Calculated properties

CsLaZn2Cl8 (space group R-3) by DFT-HSE06 -> computed VBM–CBM gap 5.26 eV
Cu3InO6 (space group P21/c) by DFT-r2SCAN -> density 6.47 g/cm³, E_hull (compound itself excluded from the hull) 18 meV per atom, cohesive energy of the solid 4.03 eV per atom
HgPo (space group Fm-3m) by HSE06+D3 -> computed VBM–CBM gap 0.00 eV
InS (space group I4/mmm) by r²SCAN+rVV10 -> total magnetic moment per atom 0.00 Bohr magnetons per atom
CuInS2 (space group R3m) by DFT-HSE06 -> computed Eg^dir 1.19 eV, computed band gap in the presence of spin-orbit coupling 1.07 eV; vs lab value: CuInS2 (chalcopyrite, I-42d): band gap 1.55 eV, band gap 1.53 eV (300 K)
MgMnGaO4 (space group P4122) by r²SCAN+U -> zz component of the Mg electric-field-gradient tensor in its principal axis system 1.80 ×10²¹ V/m², asymmetry parameter of the electric field gradient at Mg 0.15, magnitude of e²qQ/h at the Mg site 8.68 MHz, frequency of the uppermost Mg NQR line 2.59 MHz, zz component of the Mn electric-field-gradient tensor in its principal axis system -4.47 ×10²¹ V/m², asymmetry parameter of the electric field gradient at Mn 0.30
Sc4Co3Pt (space group R-3m) by DFT-r2SCAN -> Sc 3d projected DOS at the Fermi level (states/eV per Sc atom) 0.31, Co 3d projected DOS at the Fermi level (states/eV per Co atom) 0.13, Pt 5d projected DOS at the Fermi level (states/eV per Pt atom) 0.062
BaLaCuO4 (space group I4mm) by DFT-r2SCAN -> cell length a 3.910 Å, c-axis lattice parameter 12.84 Å, density 6.834 g/cm³, mean distance to the closest neighbouring atom 2.160 Å
CrCoAs2 (space group Pmn21) by DFT-r2SCAN -> C44 88.2 GPa, C55 39.8 GPa, C66 97.8 GPa
Y4Pd3Al (space group Pmm2) by DFT-r2SCAN -> computed VBM–CBM gap 0.00 eV
Ce3Ga4Cl (space group I4/mcm) by DFT-r2SCAN -> g(EF) 0.44 per eV per atom
Rb2CoAuO4 (space group Amm2) by r²SCAN+U -> E_form -1.18 eV per atom
K3CrRh2Se6 (space group C2/m) by DFT-r2SCAN -> m*_DOS (electrons) 1.8 m₀, effective density of states in the conduction band at 300 K 6e+19 per cm³, spacing of the two lowest conduction bands in the spin channel of the CBM 0.10 eV, hole effective mass mh* 1.5 m₀, valence band DOS mass 2.4 m₀, NV (300 K) 9.3e+19 per cm³
ordered Ba0.25Sr0.75O (space group Cmmm), missing O atom (v_O), 4h position, fractional coordinates 0.26, 0, 0.5 by r²SCAN with HSE06 band edges (remark: further charges may be stable) -> (+2/+1) charge transition level above the VBM 2.43 eV, (+2/+1) charge transition level below the CBM 1.74 eV, (+1/0) charge transition level above the VBM 4.00 eV, (+1/0) charge transition level below the CBM 0.17 eV
ScRuGa (space group P-62m) by WC -> computed VBM–CBM gap 0.00 eV
Na3NpGe2Te6 (space group C2/m) by r²SCAN+rVV10 -> average Bader charge of Na 0.84 e, average Bader charge of Np 1.68 e, average Bader charge of Ge 0.54 e, average Bader charge of Te -0.88 e